First-principles data

Q: What does r2SCAN give for HfSe [P-6m2]?
A: The resistivity–mean free path product along the worst axis is 236 ×10⁻¹⁶ Ω m².

Q: What does r2SCAN give for Co5Ni4Ir [P1]?
A: The normalized volume derivative of the magnetic moment, (V/M)(dM/dV) is 0.60 and the bulk modulus is 230 GPa.

Q: What does PBEsol+DMFT give for CsCl-type TiCo (+6.75% shear strain between [001] and [110])?
A: The largest lasting magnetic moment of any d shell in the paramagnetic regime is 0.471 Bohr magnetons, the maximum equal-time d-shell moment is 1.627 Bohr magnetons and the mass enhancement m*/m is 1.665.

Task: estimate the r2SCAN with HSE06 band edges result for N at the O position in monoclinic BaSrMgSi2O7 [P21] (site 2a at 0.35 0.33 0.74, in the growth that favours it most).
Answer: defect formation energy at mid-gap 1.72 eV

Task: estimate the r2SCAN result for orthorhombic Ca3Cu4Si4 [Immm].
Answer: crystal density 4.27 g/cm³, E_compound − E_competing phases 74 meV/atom, cohesion energy 4.05 eV atom⁻¹ and electronic density of states at the Fermi level N(EF) 0.45 per eV per atom

Task: estimate the HSE06 result for cubic InMoF6 [Fm-3m].
Answer: calculated bandgap energy 3.07 eV

Q: What does r2SCAN give for tetragonal TaV2Ir [P42/mmc]?
A: The average interband dielectric loss factor ε″ over the 800–2500 nm band is 61.

Task: estimate the r2SCAN result for tetragonal TiHg [P4/mmm].
Answer: Néel transition temperature 163 K, Curie–Weiss temperature 297 K and spin-wave bandwidth 347 meV

Q: What does r2SCAN+rVV10 give for Rb3Na2TlBi2 [P3m1]?
A: The E_hull is 45 meV/atom, the cohesion energy is 1.93 eV atom⁻¹, the crystal density is 4.82 g/cm³ and the E_form (SOC) is -0.399 eV atom⁻¹.

Q: What does HSE06 + spin-orbit coupling give for InAlP (In fraction 0.5)/AlAsP (P fraction 0.4375), strained to GaAs (001)?
A: The electron barrier from In0.5Al0.5P into AlAs0.5625P0.4375 is -0.215 eV, the hole barrier from In0.5Al0.5P into AlAs0.5625P0.4375 is -0.071 eV, the calculated bandgap of In0.5Al0.5P is 2.199 eV and the calculated bandgap of AlAs0.5625P0.4375 is 1.914 eV.

Q: What does r2SCAN+rVV10 give for trigonal CaPbGeBr6 [P-31c]?
A: The principal EFG component Vzz at the Ca site is 0.33 ×10²¹ V/m², the EFG asymmetry parameter η at the Ca site is 0.00, the modulus of the calcium nuclear quadrupole coupling e²Qq/h is 0.325 MHz, the position of the highest-frequency peak in the calcium NQR spectrum is 0.070 MHz, the principal EFG component Vzz at the Pb site is 1.75 ×10²¹ V/m² and the EFG asymmetry parameter η at the Pb site is 0.00.

Q: What does r2SCAN give for tetragonal CaAu3Sn [P4/nmm]?
A: The CIELAB lightness is 85, the CIE a* is -3, the color parameter b* is 15 and the colour coordinate C* (CIELAB) is 16.

Task: estimate the r2SCAN+rVV10 result for tetragonal Ba2HBr2F [P-4m2] (at 600 K).
Answer: cubic anharmonicity of the forces at classical thermal amplitudes as a percentage of the harmonic term 29, percent 4-phonon contribution to τ⁻¹ of heat-carrying phonons 25 and percentage of κ_lat carried by phonon coherences 11

Q: What does r2SCAN give for monoclinic Rb2CuAgZn2Se4 [C2/m] (-2.4% uniaxial strain along [100])?
A: The min. optical phonon freq. at Γ (imag. as negative) is 23.80 1/cm, the average high-frequency dielectric constant is 5.057 and the long-wavelength index of refraction (isotropic average) is 2.249.

Task: estimate the r2SCAN result for tetragonal MgPd7Te2 [I4/mmm].
Answer: G 37.1 GPa, E-modulus 101 GPa, ν 0.37, crystal density 9.52 g/cm³, bulk modulus 127 GPa and elastic anisotropy (universal index) 1.3

Q: What does r2SCAN+U give for CuP2O6 [C2/c]?
A: The principal EFG component Vzz at the Cu site is 26.9 ×10²¹ V/m², the EFG asymmetry parameter η at the Cu site is 0.06, the modulus of the copper nuclear quadrupole coupling e²Qq/h is 143 MHz, the position of the highest-frequency peak in the copper NQR spectrum is 71.5 MHz, the principal EFG component Vzz at the P site is -7.44 ×10²¹ V/m² and the EFG asymmetry parameter η at the P site is 0.34.